Y3Ga3Ge2 in Cmcm | r2SCAN | ΔEf: -0.7 eV atom⁻¹